compound, symmetry, method, result
bilayer HfSe₃, -, r2SCAN+rVV10, out-of-plane interlayer force constant per unit area 58.7 GPa/nm; shear stiffness 16.0 GPa/nm; z_min(upper-layer nuclei) − z_max(lower-layer nuclei) 3.20 Å
monoclinic Al₄CdP₄Se, "Cm, monoclinic", DFT-HSE06, calculated band-gap energy 2.52 eV